Crystal; Symmetry; Method; Hyperbolic bandwidth [eV]; Average interband dielectric loss factor ε″ over the 800–2500 nm band
Sc3Ir2In intermetallic; P4/mmm, #123; DFT (r2SCAN); 0.00; 34
Ag6Zn6Bi intermetallic; Immm, #71; DFT (r2SCAN); 0.00; 49
Ba2Ag3AuIn4; P-4m2; DFT (r2SCAN); 0.00; 35
La5PdGa2; Pbam; DFT (r2SCAN); 0.00; 44
Ca5Cd3 intermetallic; P4/mmm, #123; DFT (r2SCAN); 0.00; 22
BaCu2Ga3 intermetallic; Cmcm, #63; DFT (r2SCAN); 0.00; 31
calcium silver gold germanide (Ca3AgAu6Ge4); Imm2, #44; DFT (r2SCAN); 0.00; 32
SrAu5Sn2 intermetallic; Immm, #71; DFT (r2SCAN); 0.00; 36
Ca2MgAu2In3 intermetallic; Cm, #8; DFT (r2SCAN); 0.00; 31
VFePd6 intermetallic; P4/mmm, #123; DFT (r2SCAN); 0.00; 58
MgCu intermetallic; R-3m, #166; DFT (r2SCAN); 0.00; 23